First-principles data

Formula & Symmetry & Functional & Remark & Result \\
\hline
Sr2Pd4ZnSi3 & #115 & r2SCAN & - & volume of the conventional unit cell 187.4 Å³; number of formula units Z 1 \\
fluorite-type NiSi2 & - & OFR2 & - & unit cell volume (12 atoms) 156.2 Å³ \\
TiRh & #63 & PBEsol & - & cell volume V 236.2 Å³; number of atoms in the cell 16 \\
YZrP2 & #166 & r2SCAN & - & volume of the unit cell (hexagonal axes) 245.2 Å³; number of atoms in the cell 12 \\
Hf4Ta3NbN4 & #107 & r2SCAN+SOC & - & unit-cell volume 337.9 Å³; number of atoms in the cell 24; volume per atom 14.08 Å³ \\
NbGe2Sb & #160 & MACE-MPA-0 (machine-learned potential) & - & conventional cell volume (hexagonal axes, Z = 3) 253.2 Å³ \\
V5WFe4 & #123 & rVV10 & - & cell volume 126.9 Å³; number of formula units Z 1; volume per atom 12.69 Å³ \\
Ca2Au2Ga & #71 & r2SCAN & - & unit cell volume (Z = 2) 230.8 Å³ \\
SC16 AlAs & - & AM05 & - & unit cell volume 335.1 Å³; number of formula units Z 8 \\
BN & #194 & r2SCAN+rVV10 & - & unit cell volume 37.88 Å³; number of formula units Z 2; volume per atom 9.470 Å³ \\
LaPt3 & #221 & PBE & - & unit cell volume (4 atoms) 76.00 Å³ \\
rhombohedral Al4C3 & - & r2SCAN & - & volume of the conventional unit cell (hexagonal axes, Z = 3) 240.0 Å³ \\
MnNbCl6 & P-31c & r2SCAN+U+rVV10 & - & conventional cell volume (16 atoms) 403.0 Å³ \\
Co2NiAg & P3m1 & EAM (force field) & - & conventional cell volume (Z = 2) 102.1 Å³; volume per atom 12.77 Å³ \\
MnWB4 & #71 & r2SCAN+rVV10 & - & volume of the unit cell 102.1 Å³; number of atoms in the cell 12 \\
tetragonal WO3 & #130 & PBEsol & doubtful: the cell's symmetry or starting geometry may have kept it from a lower structure & cell volume 223.0 Å³; number of atoms in the cell 16 \\